Calculated properties

Q: What does DFT (r2SCAN) give for Zr3Pd2ZnAl3 in P-62m?
A: The product of resistivity and electron mean free path along the least favourable axis is 21.2 ×10⁻¹⁶ Ω m².

Task: estimate the r2SCAN+rVV10 result for Ca$_9$Bi$_3$N$_2$ in #164.
Answer: product of resistivity and electron mean free path along the least favourable axis 66.3 ×10⁻¹⁶ Ω m²

Task: estimate the DFT (r2SCAN) result for Zr$_4$Ir$_3$Pd in #6.
Answer: product of resistivity and electron mean free path along the least favourable axis 21.2 ×10⁻¹⁶ Ω m²

Q: What does DFT (r2SCAN) give for Mg$_4$Pt$_2$InAl in #187?
A: The product of resistivity and electron mean free path along the least favourable axis is 25.8 ×10⁻¹⁶ Ω m².

Q: What does DFT (r2SCAN) give for VMn$_6$Ga$_3$ in #11?
A: The product of resistivity and electron mean free path along the least favourable axis is 38.0 ×10⁻¹⁶ Ω m² and the transport spin polarization is 68 %.

Q: What does DFT (r2SCAN) give for Ag$_8$Au$_2$Sn in #12?
A: The product of resistivity and electron mean free path along the least favourable axis is 13.7 ×10⁻¹⁶ Ω m².

Task: estimate the DFT (r2SCAN) result for CaTiTaIr2 in I-4m2.
Answer: product of resistivity and electron mean free path along the least favourable axis 17.8 ×10⁻¹⁶ Ω m²

Task: estimate the r2SCAN+rVV10 result for TiIrSe$_4$ in #12.
Answer: product of resistivity and electron mean free path along the least favourable axis 72.1 ×10⁻¹⁶ Ω m²

Q: What does DFT (r2SCAN) give for CeCuSi in #194?
A: The product of resistivity and electron mean free path along the least favourable axis is 124 ×10⁻¹⁶ Ω m² and the transport spin polarization is -1 %.

Task: estimate the DFT (r2SCAN) result for C14 ScFe$_2$.
Answer: product of resistivity and electron mean free path along the least favourable axis 19.9 ×10⁻¹⁶ Ω m² and transport spin polarization 35 %

Task: estimate the DFT (r2SCAN) result for Ge2HoRu2 in I4/mmm, No. 139.
Answer: product of resistivity and electron mean free path along the least favourable axis 19.1 ×10⁻¹⁶ Ω m²

Q: What does r2SCAN+U give for Bi$_2$CoSbO$_8$ in #65?
A: The product of resistivity and electron mean free path along the least favourable axis is 112 ×10⁻¹⁶ Ω m².

Task: estimate the DFT (r2SCAN) result for Ti2Nb6Mo in P-1.
Answer: product of resistivity and electron mean free path along the least favourable axis 9.42 ×10⁻¹⁶ Ω m²

Task: estimate the DFT (r2SCAN) result for LaRh$_2$Bi$_2$ in #11.
Answer: product of resistivity and electron mean free path along the least favourable axis 32.8 ×10⁻¹⁶ Ω m²

Task: estimate the DFT (r2SCAN) result for NaCa$_3$PtO$_6$ in #167.
Answer: product of resistivity and electron mean free path along the least favourable axis 91.3 ×10⁻¹⁶ Ω m² and transport spin polarization -100 %

Task: estimate the DFT (r2SCAN) result for ScCoSi2 in Immm.
Answer: product of resistivity and electron mean free path along the least favourable axis 49.0 ×10⁻¹⁶ Ω m²

Q: What does DFT (r2SCAN) give for Mn$_2$Fe$_2$NiIrGa$_2$ in #115?
A: The product of resistivity and electron mean free path along the least favourable axis is 74.2 ×10⁻¹⁶ Ω m².

Q: What does DFT (r2SCAN) give for Y$_5$Ag$_3$ in #123?
A: The product of resistivity and electron mean free path along the least favourable axis is 162 ×10⁻¹⁶ Ω m².

Task: estimate the DFT (r2SCAN) result for Mo$_2$AlGe$_3$ in #1.
Answer: product of resistivity and electron mean free path along the least favourable axis 40.1 ×10⁻¹⁶ Ω m²

Q: What does DFT (r2SCAN) give for Pd$_6$Cu$_2$Si in #136?
A: The product of resistivity and electron mean free path along the least favourable axis is 21.5 ×10⁻¹⁶ Ω m².

Task: estimate the DFT (r2SCAN) result for MnRh$_2$Ir in #123.
Answer: product of resistivity and electron mean free path along the least favourable axis 9.19 ×10⁻¹⁶ Ω m²

Q: What does DFT (r2SCAN) give for Y$_3$Pd$_2$Sn$_3$ in #189?
A: The product of resistivity and electron mean free path along the least favourable axis is 25.1 ×10⁻¹⁶ Ω m².

Q: What does DFT (r2SCAN) give for HfAuGa in P-6m2?
A: The product of resistivity and electron mean free path along the least favourable axis is 39.1 ×10⁻¹⁶ Ω m².

Task: estimate the DFT (r2SCAN) result for Ag$_3$Zn$_6$Al in #11.
Answer: product of resistivity and electron mean free path along the least favourable axis 12.8 ×10⁻¹⁶ Ω m²

Task: estimate the DFT (r2SCAN) result for AuZn$_{13}$ in #12.
Answer: product of resistivity and electron mean free path along the least favourable axis 17.5 ×10⁻¹⁶ Ω m²

Task: estimate the DFT (r2SCAN) result for Sc3Ru3GeAs2 in P-62m.
Answer: product of resistivity and electron mean free path along the least favourable axis 144 ×10⁻¹⁶ Ω m²

Task: estimate the DFT (r2SCAN) result for MgVRh in #129.
Answer: product of resistivity and electron mean free path along the least favourable axis 122 ×10⁻¹⁶ Ω m²

Q: What does r2SCAN+rVV10 give for Cs$_2$YPaSe$_4$ in #10?
A: The product of resistivity and electron mean free path along the least favourable axis is 742 ×10⁻¹⁶ Ω m².

Q: What does DFT (r2SCAN) give for V$_2$W$_3$Mo$_2$ in #12?
A: The product of resistivity and electron mean free path along the least favourable axis is 10.4 ×10⁻¹⁶ Ω m².

Task: estimate the DFT (r2SCAN) result for U3ZrC4 in P2/c.
Answer: product of resistivity and electron mean free path along the least favourable axis 30.0 ×10⁻¹⁶ Ω m²

Task: estimate the DFT (r2SCAN) result for La$_2$Rh$_3$Ir$_2$B$_4$ in #69.
Answer: product of resistivity and electron mean free path along the least favourable axis 49.4 ×10⁻¹⁶ Ω m²

Q: What does DFT (r2SCAN) give for SrIn3 in Cmcm?
A: The product of resistivity and electron mean free path along the least favourable axis is 91.5 ×10⁻¹⁶ Ω m².